Ta3CrVC5 (R3m) | DFT-PBE | conventional cell volume (hexagonal axes, Z = 3): 310.2 Å³
BeCdGeS2O2 (C2) | MACE-MPA-0+D3(BJ) (machine-learned potential) | unit cell volume (14 atoms): 217.9 Å³
InPuCl4 (C2/c) | r2SCAN+rVV10 | cell volume (24 atoms): 729.4 Å³
Li2Al2Se3S (C2) | DFT-HSE06 | unit cell volume: 355.6 Å³ | number of formula units Z: 2
rock-salt SnTe (Fm-3m) | r2SCAN+rVV10 | conventional cell volume (Z = 4): 253.4 Å³
Mg2ZrTiO6 (P4/mmm) | DFT-PBE | cell volume (10 atoms): 125.7 Å³
AgAl6 (R-3m) | PET-MAD-S 1.6 (machine-learned potential) | conventional cell volume (hexagonal axes, Z = 3): 338.3 Å³ | volume per atom: 16.11 Å³
AlSnO3 (P-31m) | r2SCAN+D3(BJ)-ATM | cell volume V: 137.1 Å³ | number of atoms in the cell: 10
Fe6GaSi (P4/mmm) | DFT-r2SCAN | unit cell volume (8 atoms): 94.32 Å³
ScFe3Co8Ga4 (R-3m) | DFT-r2SCAN | cell volume V (hexagonal axes, 48 atoms): 566.9 Å³
α-Al2O3 | DFT-HSE06 | unit cell volume (hexagonal axes, Z = 6): 253.8 Å³
L12 LuPt3 | DFT-r2SCAN | unit cell volume (Z = 1): 66.72 Å³ | volume per atom: 16.68 Å³
HfHg (Imma) | DFT-r2SCAN | unit cell volume (8 atoms): 168.6 Å³
tetragonal BaTiO3 (P4mm) | MACE-MPA-0 (machine-learned potential) | volume of the unit cell (Z = 1): 67.18 Å³ | volume per atom: 13.44 Å³
HgZnTe2 (P3m1) | Stillinger-Weber (force field) | unit cell volume: 247.1 Å³ | number of formula units Z: 2
SrAgPdGe2 (I-4m2) | DFT-PBEsol | unit cell volume (Z = 2): 200.3 Å³